Computed values

Pd3AuTl2Se in No. 129 / r2SCAN+rVV10 / cell volume V (14 atoms) 274.7 Å³
KWF5 in No. 15 / r2SCAN+U / unit cell volume (Z = 4) 530.6 Å³ / volume per atom 18.95 Å³
TaCuZn2 in P4mm / vdW-DF2 / unit cell volume 64.64 Å³ / number of atoms in the cell 4 / volume per atom 16.16 Å³
Nb2Ni3Al in No. 194 / MACE-MPA-0 (machine-learned potential) / unit cell volume 163.1 Å³ / number of atoms in the cell 12
TiZrTaSe6 in No. 156 / r2SCAN+rVV10 / conventional cell volume (Z = 1) 208.5 Å³ / volume per atom 23.17 Å³
Ga2AlN3 in I-4m2 / PBEsol / unit cell volume (Z = 2) 132.8 Å³
KBaAs in No. 216 / LAK / unit-cell volume (12 atoms) 484.9 Å³ / volume per atom 40.41 Å³
ScAsO4 in I-4 / r2SCAN / volume of the unit cell (Z = 2) 270.3 Å³
AgNbS2 in No. 194 / PBE / volume of the unit cell (Z = 2) 154.4 Å³
chalcopyrite CdGeP2 in No. 122 / BEEF-vdW / cell volume V 374.8 Å³ / number of atoms in the cell 16 / volume per atom 23.43 Å³
WMoSe3Te in No. 12 / rev-vdW-DF2 / unit-cell volume 522.9 Å³ / number of atoms in the cell 24
Mg2Si5N8 in P21 / r2SCAN / volume of the conventional unit cell 344.1 Å³ / number of atoms in the cell 30